Computed values

According to r2SCAN+rVV10, hexagonal Hf(10-10)/orthorhombic Ag2BaSnS4(010) (remark: this method failed a lab check: work of separation) has a separation work of 2.76 J m⁻². According to r2SCAN+rVV10, Cmcm ScSi(010) on R-3m MoB2(01-12) has a separation work of 3.09 J m⁻², a shortest distance across the interface of 2.38 Å and a contact potential difference (CPD) of -1.64 eV. At the r2SCAN+rVV10 level, CdSb-type ZnAs(100)/monoclinic BiVO4(010) shows a separation work of 0.744 J m⁻², a shortest distance across the interface of 1.99 Å and an interface dipole potential of -0.0180 eV. According to r2SCAN+rVV10, Fm-3m La(111) on Pnma Nb2C(201) has a separation work of 3.18 J m⁻², a shortest distance across the interface of 2.59 Å and a contact potential difference (CPD) of -0.478 eV.